Simulation summary

1. Tl2AgCuCl4 (space group I-42m): r²SCAN+rVV10 shifted to the HSE06 gap computed energy difference ΔE (absorption onset minus band gap) 0.49 eV, lowest photon energy with direct absorption coefficient α_dir ≥ 10 μm⁻¹ 3.97 eV, 589 nm absorption coefficient due to k-conserving transitions 0.00 per μm, maximum theoretical PV efficiency for a 0.5-micrometer-thick absorber (direct absorption only) 6.6 %
2. Li4CeSm3S8 (space group R-3m): r²SCAN shifted to the HSE06 gap (remark: 4f levels left out) computed energy difference ΔE (absorption onset minus band gap) 0.45 eV, lowest photon energy with direct absorption coefficient α_dir ≥ 10 μm⁻¹ 5.16 eV, 589 nm absorption coefficient due to k-conserving transitions 0.00 per μm, maximum theoretical PV efficiency for a 0.5-micrometer-thick absorber (direct absorption only) 6.1 %
3. In3O3N (space group R-3m): r²SCAN shifted to the HSE06 gap computed energy difference ΔE (absorption onset minus band gap) 0.98 eV, lowest photon energy with direct absorption coefficient α_dir ≥ 10 μm⁻¹ 3.16 eV, 589 nm absorption coefficient due to k-conserving transitions 0.21 per μm, maximum theoretical PV efficiency for a 0.5-micrometer-thick absorber (direct absorption only) 10.2 %
4. CsCeHgTe3 (space group Cmcm): r²SCAN+rVV10 shifted to the HSE06 gap computed energy difference ΔE (absorption onset minus band gap) 0.71 eV, lowest photon energy with direct absorption coefficient α_dir ≥ 10 μm⁻¹ 3.12 eV, 589 nm absorption coefficient due to k-conserving transitions 0.30 per μm, maximum theoretical PV efficiency for a 0.5-micrometer-thick absorber (direct absorption only) 8.7 %
5. AgSnGeO5 (space group C2/c): r²SCAN shifted to the HSE06 gap computed energy difference ΔE (absorption onset minus band gap) 0.09 eV, lowest photon energy with direct absorption coefficient α_dir ≥ 10 μm⁻¹ 2.31 eV, 589 nm absorption coefficient due to k-conserving transitions 0.00 per μm, maximum theoretical PV efficiency for a 0.5-micrometer-thick absorber (direct absorption only) 14.9 %